Calculated properties

Task: estimate the r2SCAN+rVV10 shifted to the HSE06 gap result for InZnAgSe$_{3}$ in Cm, No. 8.
Answer: calculated onset above band gap 0.11 eV, onset of direct absorption at 10 per μm 2.78 eV, direct absorption at 589 nm 6.4 per μm and efficiency of an ideal solar cell 0.5 μm thick by direct absorption 26.7 %

Task: estimate the r2SCAN shifted to the HSE06 gap result for PtGeSe in Pca2$_{1}$, No. 29.
Answer: calculated onset above band gap 0.63 eV, onset of direct absorption at 10 per μm 1.70 eV, direct absorption at 589 nm 31 per μm and efficiency of an ideal solar cell 0.5 μm thick by direct absorption 15.1 %